Computed values

1. Al5Cu2Ag3 (Cm), aluminum-site gallium (next to 1 Ag, 6 Al and 5 Cu), site fraction 1/15: GGA-PBEsol density of states within about 0.4 eV of the Fermi energy 0.264 states/eV per atom
2. ordered Hf0.5Ti0.5WO4 (Cmm2), oxygen-site hydrogen (site 1 of 4), x_H = 12.5%: GGA-PBEsol density of states within about 0.4 eV of the Fermi energy 0.387 states/eV per atom
3. RuFe3 (P63/mmc): LAK density of states within about 0.4 eV of the Fermi energy 1.095 states/eV per atom
4. WZr4 (P-1): rev-vdW-DF2 density of states within about 0.4 eV of the Fermi energy 1.260 states/eV per atom
5. Al2CuZr (P4/mmm), aluminum-site gallium, site fraction 1/16: HSE density of states within about 0.4 eV of the Fermi energy 0.300 states/eV per atom
6. Ga2Mn2Y2B (C2/m): GGA-PBEsol density of states within about 0.4 eV of the Fermi energy 0.628 states/eV per atom, Voigt–Reuss–Hill shear modulus 60.83 GPa, Young's modulus E in the Hill approximation 156.0 GPa, Hill-averaged Poisson ratio 0.282, longitudinal sound velocity vl (polycrystalline) 5.596 km s⁻¹, polycrystalline transverse sound velocity 3.084 km s⁻¹
7. AlBa2 (I4/mmm), neutral aluminum-site vacancy, 27 atoms per supercell: MS-PBEl density of states within about 0.4 eV of the Fermi energy 0.932 states/eV per atom
8. Co3FeY2Si4 (P-4m2), neutral cobalt-site vacancy (site 3 of 3), 40 atoms per supercell: GGA-PBEsol density of states within about 0.4 eV of the Fermi energy 0.611 states/eV per atom
9. Ga7CuBa2 (Cmm2), gallium-site indium (site 2 of 5), site fraction 1/21: AM05 (remark: doubtful) density of states within about 0.4 eV of the Fermi energy 0.347 states/eV per atom
10. MoIr3 (P63/mmc), In substituting for Ir, 1 in 18: optB88-vdW density of states within about 0.4 eV of the Fermi energy 0.713 states/eV per atom
11. Ni9In2Sb (P4/mmm), neutral In-on-Ni antisite (site 4 of 4), 48-atom cell: SOGGA density of states within about 0.4 eV of the Fermi energy 0.952 states/eV per atom, total magnetic moment per cell 0.007 μ_B, maximum local spin moment 0.001 μ_B
12. ruthenium aluminide (P2/m): r²SCAN density of states within about 0.4 eV of the Fermi energy 0.740 states/eV per atom
13. SnNi (P63/mmc): r²SCAN density of states within about 0.4 eV of the Fermi energy 0.489 states/eV per atom, highest Γ-point phonon frequency of the simulation cell 259.0 1/cm
14. ZrSc2Ba3O9 (P-3m1): GGA-PBEsol density of states within about 0.4 eV of the Fermi energy 0.803 states/eV per atom, Voigt–Reuss–Hill shear modulus 71.27 GPa, Young's modulus E in the Hill approximation 181.9 GPa, elastic tensor component C11 225.6 GPa, elastic tensor component C12 84.32 GPa, elastic tensor component C13 96.51 GPa
15. ordered Ca2Zn0.5Cd0.5 (P4/nmm): GGA-PBEsol density of states within about 0.4 eV of the Fermi energy 0.807 states/eV per atom
16. NbRbCs2OF5 (I4mm): MS-PBEl (remark: doubtful: a missing or small moment may come from starting with too little spin, or none) density of states within about 0.4 eV of the Fermi energy 0.281 states/eV per atom